CeCl₆K₂ (C2/m, #12) was studied in r2SCAN+rVV10, where its electron density-of-states effective mass equals 43 m0, its effective conduction band density of states (300 K) equals 7e+21 cm^-3, its E_CB2 − E_CB1 equals 0.18 eV, its effective hole mass equals 3.5 m0, its hole density-of-states effective mass equals 6.2 m0 and its hole effective density of states (Nv) at 300 K equals 3.9e+20 cm^-3.
Cd₂CuO₈V₂ (P-1, #2) was studied in r²SCAN, where its electron density-of-states effective mass equals 14 m0, its effective conduction band density of states (300 K) equals 1.3e+21 cm^-3, its gap to the next-higher conduction band in the same spin channel equals 0.98 eV, its effective hole mass equals 12 m0, its hole density-of-states effective mass equals 11 m0 and its hole effective density of states (Nv) at 300 K equals 8.8e+20 cm^-3.
Within r2SCAN+rVV10, C₁₁H₅F₄NO (P-1, #2) is found to have an electron density-of-states effective mass of 6.4 m0, an effective conduction band density of states (300 K) of 4e+20 cm^-3, an E_CB2 − E_CB1 of 0.14 eV, an effective hole mass of 9.9 m0, a hole density-of-states effective mass of 7.6 m0 and a hole effective density of states (Nv) at 300 K of 5.3e+20 cm^-3.
Within r²SCAN, magnesium tetraborate (Cmcm, #63) is found to have an electron density-of-states effective mass of 0.60 m0, an effective conduction band density of states (300 K) of 1.2e+19 cm^-3, an E_CB2 − E_CB1 of 0.86 eV, an effective hole mass of 1.8 m0, a hole density-of-states effective mass of 3.1 m0 and a hole effective density of states (Nv) at 300 K of 1.3e+20 cm^-3.